DFT-r2SCAN gives PdMg4Sr(101) (Pmma, orthorhombic) (top layer a half-occupied layer of Mg, then Sr) a surface energy of 0.7 J m-2.
DFT-PBEsol predicts that BiAu4Pd5(110) (P4/mmm, tetragonal) (7.1 Å thick layer) (remark: doubtful: the cells may differ in a second way, such as a distortion that only some of them made, so their differences needn't come from the stated change) has a surface energy of 1.1 J m-2.
DFT-r2SCAN gives the (11-22) surface of YPt2B (P6222) a surface energy of 1.8 J m-2.
r2SCAN+rVV10 gives Ga2ZnCl4(111) (P2_1/c, monoclinic) a surface energy of 0.2 J m-2.
DFT-r2SCAN predicts that Gd4C2Cl5(015) (Immm, orthorhombic) has a surface energy of 0.3 J m-2.
DFT-r2SCAN gives Pt5AsSe3(10-2) (Pc, monoclinic) a surface energy of 0.7 J m-2.
DFT-r2SCAN predicts that the (321) surface of SrSm2Se4 (I-42d) has a surface energy of 0.6 J m-2.
PET-OMAD-S (machine-learned potential) gives Sn4AuSb2(110) (C2/m, monoclinic) (7.9 Å thick layer) a surface energy of 0.3 J m-2.
DFT-r2SCAN gives Al3BS6(301) (Pmn2_1, orthorhombic) a surface energy of 0.4 J m-2.
r2SCAN+D4 predicts that the (01-18) surface of Ta6C5 (R-3m) has a surface energy of 2.5 J m-2.
DFT-r2SCAN predicts that ZnY3N(210) (Pm-3m, cubic) (top layer a half-occupied layer of YZn, then Y2N) has a surface energy of 1.4 J m-2.
r2SCAN+rVV10 gives CdS(10-10) (P6_3mc, hexagonal) (top layer a half-occupied layer of CdS, then CdS) a surface energy of 0.8 J m-2.
DFT-r2SCAN gives TiSiC2(11-20) (P3m1, trigonal) a surface energy of 2.8 J m-2.
DFT-r2SCAN gives the (110) surface of SnNb2O6 (C2/c) a surface energy of 0.7 J m-2.
DFT-r2SCAN predicts that the (11-20) surface of Li6Hg3Al4SiS14 (P3) has a surface energy of 0.4 J m-2.
DFT-r2SCAN gives the (100) surface of Er3InN (Pm-3m) a surface energy of 1.2 J m-2.